1. orthorhombic AgGeS2 (#31): r²SCAN average volume per atom 21.8 Å^3/atom
2. orthorhombic La3P4Rh4(107) slab (#71): r²SCAN surface energy σ 1.07 J/m²